Calculated properties

the lanthanum gallium aluminum hydride LaGaAlH (P3m1) was studied in r2SCAN, where its formation energy equals -0.68 eV per atom.